- NbRb3O4 [No. 121]: HSE06 hybrid DFT unit-cell edge length a 5.944 Å, length of lattice vector c 11.14 Å, ρ_calc 3.489 g/cm3, mean distance to the closest neighbouring atom 2.212 Å
- Nb10Ti [No. 12], substitutional Sc on the Nb site (site 1 of 5), 1 in 30: r2SCAN meta-GGA unit-cell edge length a 13.74 Å, cell parameter along the b axis 4.689 Å, length of lattice vector c 7.146 Å, average distance from the dopant site to its 8 nearest neighbors 2.960 Å, volumetric strain based on volume per atom 0.788 %
- ScBi3S6 [R-3], P substituting for S (site 2 of 2), 1 in 24: HSE06 hybrid DFT unit-cell edge length a 11.88 Å, length of lattice vector c 13.10 Å, average distance from the dopant site to its 4 nearest neighbors 2.792 Å, volumetric strain based on volume per atom 0.638 %
- MnLa2O4 [No. 139], at 16 GPa: HSE06 hybrid DFT unit-cell edge length a 3.845 Å, length of lattice vector c 12.39 Å, ρ_calc 7.193 g/cm3, mean distance to the closest neighbouring atom 2.136 Å, shortest O–neighbor distance in the first coordination shell 1.923 Å, maximum first-shell bond length around oxygen 2.296 Å